Computed values

compound & space group & case & method & result \\
\hline
scheelite-type barium tungstate & - & - & r2SCAN meta-GGA & principal component of the electric field gradient at the barium site -5.82 ×10²¹ V/m²; η of the EFG at Ba 0.00; magnitude of e²qQ/h at the Ba site 33.2 MHz; highest pure quadrupole resonance frequency of barium 16.6 MHz; principal component of the electric field gradient at the tungsten site 9.21 ×10²¹ V/m²; η of the EFG at W 0.00 \\
CuF₇P & Imma & - & r2SCAN meta-GGA & electron density-of-states effective mass 12 m₀; effective density of states at the conduction band edge at 300 K 1.1e+21 per cm³; splitting between the lowest CB and the next like-spin CB 4.38 eV; mh* (DOS) 33 m₀; effective density of states at the valence band edge at 300 K 4.7e+21 per cm³; energy separation to the next valence band of the same spin 0.58 eV \\
Li6SrBi2Te & R3m & temperature: 600, bands: hse06, carriers: electrons, doping: 19 & strained cells' levels (r²SCAN, without spin-orbit coupling) & deformation potential Ξ of the conduction band 1.6 eV \\
Bi₂SeTeY₄ & P2/m & - & r²SCAN+rVV10 & DOS at the Fermi level (SOC included) 0.40 per eV per atom \\
Fe₂Hf₂Ti₃ & C2/m & - & r2SCAN meta-GGA & Hf 5d PDOS at EF (states/eV/Hf atom) 1.02; Ti 3d PDOS at EF (states/eV/Ti atom) 0.88; Fe 3d PDOS at EF (states/eV/Fe atom) 0.56 \\
Cu2Al3 & P-3m1 & +1% uniaxial strain along [11-20] & r2SCAN meta-GGA & density of states N(E) averaged over approximately EF ± 0.2 eV 0.212 states/eV per atom; energy difference ΔE with respect to the unstrained lattice 0.773 meV/atom; longitudinal stress in uniaxial tension (+) or compression (−) 1.668 GPa \\
discandium carbide (Sc₂C) & P3̄1m & - & r2SCAN meta-GGA & Sc 3d PDOS at EF (states/eV/Sc atom) 0.73; C 2p PDOS at EF (states/eV/C atom) 0.10 \\
tetragonal Hf₃Si₂(100)/cubic copper(110), lattice match 3 & - & - & r²SCAN+rVV10 & work of separation 3.80 J m-2; shortest nearest-neighbor distance across the interface 2.35 Å; contact potential difference Φ(film) − Φ(substrate) -1.16 eV \\